DFT results

crystal, symmetry, case, functional, remark, result
AgMg₂InSe₄, "I4̄2m, no. 121", "Sn_{In}, in the growth environment that most promotes this defect", r2SCAN+rVV10 with HSE06 band edges, further charges may be stable, formation energy with Fermi level at valence band top (charge +1) -0.76 eV; formation energy with Fermi level at valence band top (charge -1) 2.99 eV
CsBiS2, R3m, -, GGA-PBEsol, -, bulk modulus 40 GPa